Computed values

compound; space group; theory; result
Na₂AgBi; Cmcm; PET-OMAD-S+D3(BJ) (machine-learned potential); "unit cell volume 393.5 Å³; number of formula units Z 4"
KGd₃O₂NI₃; Fmmm; r2SCAN+rVV10; "unit cell volume 2117 Å³; number of atoms in the cell 80"
NiAs-type PtBi; -; PET-MAD-S 1.6 (machine-learned potential); "unit cell volume 92.26 Å³; number of atoms in the cell 4"
Ag₂In; P6₃/mmc; DFT-PBEsol; "unit cell volume 112.0 Å³; number of formula units Z 2"